With MACE-MPA-0 (machine-learned potential), we obtain for TiTaN2 [P-3m1] a volume of 10.4 Å³ per atom. With r2SCAN+rVV10, we obtain for WSiO5 [P321] a volume of 14.2 Å³ per atom. Calculations on SrSb2SeF [C2/m] with r2SCAN+rVV10 yield a volume of 25.3 Å³ per atom. Calculations on Ba2CoSe4 [P2/m] with r2SCAN+rVV10 yield a volume of 31.9 Å³ per atom.